Calculated properties

* Ni₃In₄ (C2/m, no. 12): DFT-r2SCAN real part of the relative permittivity at 633 nm -4.7, imaginary part of the relative permittivity at 633 nm 15
* Sr₃AgN (Pm-3m, no. 221): r2SCAN+rVV10 real part of the relative permittivity at 633 nm 2.2, imaginary part of the relative permittivity at 633 nm 3.6
* Ca₂Pd₄AuSn₃ (P-4m2, no. 115): DFT-r2SCAN real part of the relative permittivity at 633 nm -11, imaginary part of the relative permittivity at 633 nm 9.2
* KTl₂RuBr₈ (P2/m, no. 10): r2SCAN+rVV10 real part of the relative permittivity at 633 nm 3.6, imaginary part of the relative permittivity at 633 nm 2.2
* MnFe₃Si₈ (P4/mmm, no. 123): DFT-r2SCAN real part of the relative permittivity at 633 nm 18, imaginary part of the relative permittivity at 633 nm 14
* Yb₂PtGe₆ (Amm2, no. 38): DFT-r2SCAN real part of the relative permittivity at 633 nm -4.6, imaginary part of the relative permittivity at 633 nm 18
* CaAuGaAl (C2/m, no. 12): DFT-r2SCAN real part of the relative permittivity at 633 nm -1.6, imaginary part of the relative permittivity at 633 nm 24
* Y₅Rh₄Zn (P4/mmm, no. 123): DFT-r2SCAN real part of the relative permittivity at 633 nm -5.6, imaginary part of the relative permittivity at 633 nm 11
* La₂RuZn (Amm2, no. 38): DFT-r2SCAN real part of the relative permittivity at 633 nm -2.4, imaginary part of the relative permittivity at 633 nm 22
* Cu₂PSe₃ (Imm2, no. 44): DFT-r2SCAN real part of the relative permittivity at 633 nm 9.2, imaginary part of the relative permittivity at 633 nm 6.9
* Pd₂Pt₂Zn (Immm, no. 71): DFT-r2SCAN real part of the relative permittivity at 633 nm -15, imaginary part of the relative permittivity at 633 nm 25
* SmPdAs (P6₃mc, no. 186): DFT-r2SCAN real part of the relative permittivity at 633 nm 6.4, imaginary part of the relative permittivity at 633 nm 21
* Zr5Ru6In (Immm): DFT-r2SCAN real part of the relative permittivity at 633 nm 10, imaginary part of the relative permittivity at 633 nm 23
* Ag₂Au₅Zn (I4/mmm, no. 139): DFT-r2SCAN real part of the relative permittivity at 633 nm -16, imaginary part of the relative permittivity at 633 nm 4.3
* PdPt₆Sb₂ (Immm, no. 71): DFT-r2SCAN real part of the relative permittivity at 633 nm -5.2, imaginary part of the relative permittivity at 633 nm 19
* Sr₂Ru₇B₈ (P4₂/m, no. 84): DFT-r2SCAN real part of the relative permittivity at 633 nm 11, imaginary part of the relative permittivity at 633 nm 20